Simulation summary

compound & symmetry & theory & remark & result \\
\hline
AgBi2O6Ru & R3 & r2SCAN meta-GGA & - & phonon contribution to the entropy (T = 50 K) 41 J/(mol K); phonon contribution to the entropy (T = 100 K) 99 J/(mol K); phonon contribution to the entropy (T = 200 K) 198 J/(mol K); phonon contribution to the entropy (T = 298 K) 275 J/(mol K); phonon contribution to the entropy (T = 600 K) 433 J/(mol K); phonon contribution to the entropy (T = 1000 K) 557 J/(mol K) \\
AuGeSc & P63mc & r2SCAN meta-GGA & - & ΔE_hull 0.0 meV atom⁻¹; atomization energy per atom 4.56 eV per atom; density of states at the Fermi level 0.14 per eV per atom; bare electronic specific heat coefficient γ 0.99 mJ/(mol K²); crystallographic density D_x 9.33 g/cm3; formation energy E_f calculated with spin–orbit coupling (SOC) -0.812 eV per atom \\
amorphous tantalum tellurium oxide (Ta/(Ta+Te) = 0.35) & - & r2SCAN+rVV10 & a learned potential made the glass & vibrational entropy (300 K) 2.69 k_B per atom; zero-point vibrational energy 65.5 meV atom⁻¹ \\
AuYZr & P21/m & r2SCAN meta-GGA & - & ΔE_hull 81 meV atom⁻¹; atomization energy per atom 4.97 eV per atom; density of states at the Fermi level 0.83 per eV per atom; bare electronic specific heat coefficient γ 5.85 mJ/(mol K²); crystallographic density D_x 8.71 g/cm3; formation energy E_f calculated with spin–orbit coupling (SOC) -0.590 eV per atom \\